Formula; Space group; Case; Theory; Result
WCo5PtAl; Amm2, #38; -; LDA; "average DOS within approximately ±0.2 eV of the Fermi level 1.212 states/eV per atom; degree of spin polarisation around EF 3.94 %; maximum site-projected spin moment 0.437 μB"
Ru2SbAs3; Pm, #6; -; r2SCAN; "electron effective mass for density of states calculations 1.5 mₑ; effective density of states in the conduction band at 300 K 4.8e+19 cm^-3; energy separation to the next conduction band 0.41 eV; hole effective mass mh* 0.43 mₑ; hole DOS effective mass 0.89 mₑ; effective valence band density of states (300 K) 2.1e+19 cm^-3"
ScRuSbO6; P4_2nm, #102; temperature: 300 K; r2SCAN; "lattice thermal conductivity along the a axis within a single 100 nm grain 11 W/(m·K); κL along b in a single 100 nm grain 11 W/(m·K); intragranular κ_lat along the c axis (grain size 100 nm) 12 W/(m·K)"
BaLaCuO4; I4mm, #107; temperature: 300 K; r2SCAN; "frequency ω at which the normalized cumulative κL reaches 50% 51 cm^-1; frequency ω at which the normalized cumulative κL reaches 90% 253 cm^-1"